Calculated properties

| Compound | Theory | E_ad (intact N2, r2SCAN) [eV] |
|---|---|---|
| (111)-oriented L12 Fe3Ga surface | DFT-r2SCAN | -0.36 |